Computed values

Compound, Symmetry, Case, Method, Remark, Result
HgC3NH4Br2, P-1, -, r²SCAN+rVV10, -, electron effective mass 1.90 m_e
Zn2OS, I-42d, "F_S defect, optimal growth conditions for forming the defect", r²SCAN with HSE06 band edges, -, defect formation energy at the valence band maximum (q = +1) -1.55 eV; defect formation energy at the valence band maximum (q = 0) 0.98 eV; defect formation energy at the valence band maximum (q = -1) 4.10 eV
La2Au2Sn, P4/mbm, -, DFT (r2SCAN), "metallic, and in good metals electrons carry most of the heat", ratio of bulk to shear moduli (K/G) 2.95; longitudinal wave speed cL 3.31 km s⁻¹; shear sound velocity 1.60 km s⁻¹; mean sound velocity vm 1.80 km s⁻¹; Debye temperature θD 179 K; glass limit of κ_lat 0.41 W/m-K
BaGe2As2, P42mc, "N_As defect, optimal growth conditions for forming the defect", r²SCAN+rVV10 with HSE06 band edges, -, defect formation energy at the valence band maximum (q = 0) 1.67 eV